DFT results

At the rVV10 level, cubic Kr (space group Fm-3m) shows a cell volume V of 169.0 Å³ and a number of atoms in the cell of 4.
At the vdW-DF-cx level, rhombohedral Ir3La (space group R-3m) shows a unit cell volume (hexagonal axes) of 655.9 Å³ and a number of formula units Z of 9.